Calculated properties

Crystal	Space group	experiment	Functional	Remark	νLO(Γ) [cm-1]
rock salt europium monotelluride	-	EuTe (phase not stated): zone-centre LO phonon 145 cm⁻¹ (1.8 K, resonant Raman scattering)	r2SCAN+D4	the same as its TO mode, since it is a metal in this method	113
FeSb2O4	P42/mbc	-	PBE+D3	D3 may have made this false; the highest of several in any direction	667